Calculated properties

[DFT-r2SCAN] Sc4ZnGaAl2 in R-3m: cell volume (hexagonal axes, 24 atoms) = 453.6 Å³